With DFT-r2SCAN, we obtain for Al4 Ge6 La4 O13 Si12 (Immm) a volume of the unit cell (Z = 4) of 2443 Å³. Calculations on Al2 La1 O6 Y1 (P3̄m1) with DFT-PBE yield a volume of the unit cell (Z = 1) of 128.6 Å³. Calculations on Ag2 Ge1 S1 Se2 (Cmc2₁) with HSE06+D3 yield a volume of the unit cell (Z = 4) of 561.4 Å³. Calculations on Hf1 Mo1 N4 Ti2 (Pmm2) with DFT-r2SCAN yield a volume of the unit cell (Z = 1) of 81.03 Å³. Calculations on Hf1 Ra1 S3 (I4/mcm) with r²SCAN+rVV10 yield a volume of the unit cell (Z = 4) of 499.4 Å³. Calculations on Mn2 Mo1 N1 (P6̄m2) with DFT-r2SCAN yield a volume of the unit cell of 44.48 Å³ and a number of atoms in the cell of 4. With DFT-PBEsol, we obtain for InAlGa2Sb4 (Amm2) a volume of the unit cell of 482.6 Å³ and a number of formula units Z of 2. Calculations on Pt3 Si5 Ti2 Zr2 (C2) with DFT-r2SCAN yield a volume of the unit cell (Z = 2) of 388.7 Å³ and a volume per atom of 16.20 Å³. Calculations on Co1 Cu1 Ti2 (P4/mmm) with optB88-vdW yield a volume of the unit cell of 54.90 Å³ and a number of atoms in the cell of 4. With PET-MAD-S 1.6+D3(BJ) (machine-learned potential), we obtain for As2 Ga3 P1 (I4̄m2) a volume of the unit cell of 258.9 Å³ and a number of atoms in the cell of 12. Calculations on Hg5 Se4 Te1 (R3m) with PET-OMat-S (machine-learned potential) yield a volume of the unit cell (hexagonal axes) of 961.3 Å³ and a number of formula units Z of 3. Calculations on Co1 Rh2 Zn1 (P4/mmm) with DFT-r2SCAN yield a volume of the unit cell of 52.67 Å³ and a number of atoms in the cell of 4. With r²SCAN+SOC, we obtain for Cd1 Se7 Zn6 (R3m) a volume of the unit cell (hexagonal axes) of 988.7 Å³, a number of atoms in the cell of 42 and a volume per atom of 23.54 Å³. With DFT-PBEsol, we obtain for Al4 Ga1 In1 N6 (Cm) a volume of the unit cell of 271.8 Å³ and a number of formula units Z of 2. Calculations on Ag3 Co2 (R3̄m) with EAM (force field) yield a volume of the unit cell (hexagonal axes, Z = 3) of 222.4 Å³ and a volume per atom of 14.83 Å³. With PBE+D3(BJ), we obtain for Hf2Zr2Se5Te3 (Pm) a volume of the unit cell of 310.9 Å³ and a number of formula units Z of 1. Calculations on Co1 Cu1 Ga1 Hf1 (P3m1) with DFT-r2SCAN yield a volume of the unit cell (Z = 3) of 169.3 Å³. Calculations on Ba7 Ga4 Sb9 (Pmmn) with r²SCAN+rVV10 yield a volume of the unit cell of 1401 Å³ and a number of atoms in the cell of 40. With DFT-r2SCAN, we obtain for Ba2 La2 O5 (P2₁/c) a volume of the unit cell (18 atoms) of 326.3 Å³. Calculations on Ge1 O4 Sn1 (P2₁/c) with DFT-PBE yield a volume of the unit cell of 123.0 Å³, a number of formula units Z of 2 and a volume per atom of 10.25 Å³. Calculations on In2 N6 Sc3 Y1 (P3̄m1) with DFT-PBEsol yield a volume of the unit cell of 145.6 Å³ and a number of formula units Z of 1. Calculations on Li3SbS4 (Pmn21) with r²SCAN+rVV10 yield a volume of the unit cell of 344.6 Å³ and a number of atoms in the cell of 16. With MS2, we obtain for Au4 Co1 Cu1 Sn2 (I4mm) a volume of the unit cell of 271.7 Å³ and a number of atoms in the cell of 16. Calculations on C1 Mg1 Pd1 (P3̄) with DFT-r2SCAN yield a volume of the unit cell of 975.6 Å³ and a number of atoms in the cell of 72.